Within r2SCAN+rVV10, monolayer antimonene on NbS2 is found to have an energy per unit area to separate the interface into unrelaxed slabs of 0.371 J/m^2, an interfacial spacing of 3.035 Å, a work function Φ of the contact of 6.252 eV and a VL shift on addition of the two-dimensional layer of -1.336 eV. MnCuAl in P4/nmm was studied in r²SCAN (remark: without LO-TO splitting), where its highest optical phonon frequency at Γ equals 359 1/cm.